Q: What does DFT (PBEsol) give for Cs2Rb2BeAsP [R3m]?
A: The heat of formation is -0.37 eV/atom.

Task: estimate the r2SCAN+rVV10 result for Rb3Bi2ScSe6 [C2/m].
Answer: heat of formation -1.23 eV/atom

Q: What does HSEsol give for wurtzite beryllium telluride?
A: The heat of formation is -0.49 eV/atom.

Task: estimate the HSE06 hybrid DFT result for Li3Ga3N4 [R3m].
Answer: heat of formation -0.48 eV/atom

Task: estimate the r2SCAN meta-GGA result for LaPd6Sn [P4/mmm].
Answer: heat of formation -0.64 eV/atom

Task: estimate the r2SCAN meta-GGA result for Sr2CuS3 [Immm].
Answer: heat of formation -1.66 eV/atom

Task: estimate the SevenNet-l3i5 (machine-learned potential) result for Lu4NbV3Si4 [I-42m].
Answer: heat of formation -0.61 eV/atom

Task: estimate the r2SCAN meta-GGA result for WNi9Al2 [P4/mmm].
Answer: heat of formation -0.32 eV/atom

Task: estimate the optB86b-vdW result for A15 Mo3Al [Pm-3n].
Answer: heat of formation -0.23 eV/atom

Task: estimate the r2SCAN meta-GGA result for HfNb2MoAs4 [Pmm2].
Answer: heat of formation -0.73 eV/atom

Task: estimate the r2SCAN+rVV10 result for Tl2LaYS4 [P2/m].
Answer: heat of formation -1.73 eV/atom

Q: What does r2SCAN+rVV10 give for Sc3Ge [P42/n]?
A: The heat of formation is -0.58 eV/atom.

Q: What does HSE06 hybrid DFT give for CaIn2GeO6 [R-3] (R-3 order with 20% unlike pairs) (remark: doubtful: it includes the strain energy of another functional's geometry)?
A: The heat of formation is -1.95 eV/atom.

Q: What does r2SCAN meta-GGA give for BaTiCuAs2 [I-4m2]?
A: The heat of formation is -0.97 eV/atom.

Task: estimate the r2SCAN meta-GGA result for defect chalcopyrite zinc gallium selenide.
Answer: heat of formation -0.77 eV/atom

Q: What does r2SCAN-L give for LiPdH [P4/mmm] (remark: doubtful: it includes the strain energy of another functional's geometry)?
A: The heat of formation is -0.40 eV/atom.

Q: What does r2SCAN meta-GGA give for SrGa3 [P63/mmc]?
A: The heat of formation is -0.40 eV/atom.

Q: What does LAK give for MgPbCdCuTe4 [P2/m] (remark: doubtful: it includes the strain energy of another functional's geometry)?
A: The heat of formation is -0.30 eV/atom.

Task: estimate the r2SCAN+rVV10 result for Sr5P2O2 [P42/mbc].
Answer: heat of formation -2.05 eV/atom

Task: estimate the r2SCAN meta-GGA result for Pr7Pt3 [P63mc].
Answer: heat of formation -0.80 eV/atom

Task: estimate the WC result for monoclinic lutetium oxyfluoride (remark: doubtful: it includes the strain energy of another functional's geometry).
Answer: heat of formation -3.97 eV/atom

Task: estimate the r2SCAN meta-GGA result for Hf5N4 [I4/m] (no spin).
Answer: heat of formation -1.74 eV/atom

Q: What does DFT (PBEsol) give for Pb2ZnS3 [Immm]?
A: The heat of formation is -0.49 eV/atom.

Q: What does HSE06 hybrid DFT give for LaCdSi [P63/mmc]?
A: The heat of formation is -0.56 eV/atom.